- amorphous WO3, interstitial O, mean over sites, Fermi level at the valence band's top, against O2 molecules: DFT-r2SCAN (remark: the same calculation in HSE06 failed its lab check; a learned potential made the glass) formation energy (charge +1) -0.38 eV, formation energy (charge 0) 0.89 eV, formation energy (charge -1) 2.62 eV, formation energy (charge -2) 3.32 eV
- amorphous O0.6667Zr0.3333, Br interstitial defect, site-mean value, ε_F = 0 at VBM, with solid Br2 as the reservoir: DFT-r2SCAN (remark: the same calculation in HSE06 failed its lab check; a learned potential made the glass) formation energy (charge +1) 0.77 eV, formation energy (charge 0) 2.44 eV, formation energy (charge -1) 3.14 eV